Simulation summary

HgP (R-3m) was studied in Boltzmann equation in r2SCAN+rVV10, where its mean fractional phonon linewidth ⟨Γ/ω⟩ at T = 300 K from vdW-corrected r²SCAN equals 28.6 %.
Within Boltzmann equation in r2SCAN+rVV10, Cs5AgSi3Te9 (P2_13) (temperature: 300) is found to have a mean fractional phonon linewidth ⟨Γ/ω⟩ at T = 300 K from vdW-corrected r²SCAN of 9.2 %.